DFT results

compound	space group	method	result
rhombohedral ZnPd<sub>4</sub>MgSc<sub>2</sub>	R-3m, no. 166	r2SCAN meta-GGA	volume of the unit cell (hexagonal axes) 391.0 Å³; number of formula units Z 3
Cr2Ga2Se5	P-3m1	BEEF-vdW	cell volume V (Z = 1) 218.5 Å³
orthorhombic barium tellurite (BaTeO<sub>3</sub>)	Pnma, no. 62	r2SCAN meta-GGA	cell volume (Z = 12) 1135 Å³
Zr2N2Po	C2/c	r2SCAN meta-GGA	volume of the conventional unit cell 388.0 Å³; number of formula units Z 4
tetragonal Zr<sub>2</sub>ScTe<sub>2</sub>	I4mm, no. 107	r2SCAN+rVV10	unit cell volume 262.9 Å³; number of formula units Z 2
monoclinic TaSi<sub>3</sub>C<sub>2</sub>Ge<sub>2</sub>	Cm, no. 8	PET-OMAD-S (machine-learned potential)	unit cell volume (16 atoms) 226.7 Å³
monoclinic La<sub>4</sub>O<sub>2</sub>Te<sub>3</sub>S	Cm, no. 8	GGA-PBEsol	volume of the conventional unit cell (Z = 2) 518.5 Å³
tetragonal HfPbBa<sub>2</sub>O<sub>6</sub>	P4/mmm, no. 123	r2SCAN meta-GGA	unit-cell volume (Z = 1) 150.7 Å³